Simulation summary

cobalt metastannate (R-3) was studied in BEEF-vdW, where its unit cell volume (hexagonal axes, Z = 6) equals 356.8 Å³.